First-principles data

Compound, Space group, Case, Method, Remark, Result
CdCrRh2, P4/mmm, -, r2SCAN, -, computed band gap 0.00 eV
RbErO2, R-3m, mobile holes (h⁺), HSE06, -, Seebeck coefficient at 300 K (doping 1e+18 per cm³) 757 μV/K; Seebeck coefficient at 300 K (doping 1e+19 per cm³) 558 μV/K; Seebeck coefficient at 300 K (doping 1e+20 per cm³) 362 μV/K; Seebeck coefficient at 300 K (doping 1e+21 per cm³) 176 μV/K
MgGaAlO4, P4_122, -, r2SCAN, -, elastic constant (C11) 349 GPa; elastic constant (C12) 75.5 GPa; elastic constant (C13) 156 GPa; elastic constant (C33) 267 GPa; elastic constant (C44) 137 GPa; elastic constant (C66) 56.4 GPa
La7Y, P-6m2, -, r2SCAN, -, volume 38.0 Å³/atom
"a-Si-Al-B-O-N (cation ratio Si:Al:B = 56:24:20, N/(N+O) = 0.49)", -, -, r2SCAN+rVV10, a learned potential made the glass, density 2.629 g/cm³; Young's modulus 136.249 GPa; mean coordination of the cations 3.816; mean bond length 1.689 Å; formation energy -1.929 eV/atom
Mg3NiAl3Ge2, P-62m, -, r2SCAN, -, field gradient Vzz (Mg) -0.72 ×10²¹ V/m²; field gradient's asymmetry (Mg) 0.08; quadrupole coupling size (Mg) 3.48 MHz; highest NQR line (Mg) 1.04 MHz; field gradient Vzz (Ni) 3.74 ×10²¹ V/m²; field gradient's asymmetry (Ni) 0.00
I4/mmm Ba4As2O(001) on Fm-3m MgSe(100), -, -, r2SCAN+rVV10, -, work of separation 0.50 J/m²; shortest distance across 2.59 Å; interface dipole -1.12 eV
FrNiCoF6, Imma, calculated at 300 K, r2SCAN+U, -, cubic forces at classical thermal displacements percent of harmonic 23; four phonon percent of heat carrying phonons scattering 20; tunnelling percent of conductivity 31
AgNbS3, Cmcm, -, r2SCAN, -, field gradient Vzz (Ag) -15.9 ×10²¹ V/m²; field gradient's asymmetry (Ag) 0.21; field gradient Vzz (Nb) 3.67 ×10²¹ V/m²; field gradient's asymmetry (Nb) 0.95; quadrupole coupling size (Nb) 28.4 MHz; highest NQR line (Nb) 4.37 MHz
ordered MgBr0.5Cl1.5, R-3m, -, r2SCAN+rVV10, -, "electrons per atom (filled shells, Br 4p) 5.7; band centre from the valence band top (filled shells, Br 4p) -0.98 eV; electrons per atom (filled shells, Cl 3p) 5.7; band centre from the valence band top (filled shells, Cl 3p) -1.78 eV"
CoNiCu3Al5, P4mm, "Ga_Al defect (site 5 of 5), site fraction 1/20", r2SCAN+rVV10, -, density of states within about 0.4 eV of the Fermi level 0.202 states/eV per atom; spin polarisation near the Fermi level 8.61 %; net spin moment of the cell 2.837 μB; largest spin moment on one atom 0.864 μB
Na2CeBr6, R-3, -, r2SCAN+rVV10 shifted to the HSE06 gap, -, refractive index at long wavelengths 1.90; electronic permittivity 3.60; refractive index at 589 nm 2.01; birefringence at long wavelengths 0.018; birefringence at 589 nm 0.023; onset of direct absorption at 1 per μm 2.92 eV
"P42/mnm IrO2(101) on R-3c LaAlO3(10-11), fit 3", -, -, r2SCAN+rVV10, this method failed a lab check: work of separation, work of separation 1.74 J/m²
AuSi2As4, I-42m, -, r2SCAN, -, mean interband ε2 from 800 to 2500 nm 11
LaY7O12 (001) surface, C2/c, "terminated by O over YO, O and LaY, from the bulk band edges", r2SCAN, -, surface electron affinity 0.30 eV
CuInSn, P2/m, -, PBEsol, without LO-TO splitting, highest zone-center phonon frequency 157 cm-1